Computed values

| Compound | Space group | Theory | Calculated bandgap energy [eV] |
|---|---|---|---|
| InSiSe₃ | P-31m | DD-r2SCANH with spin-orbit coupling | 1.9 |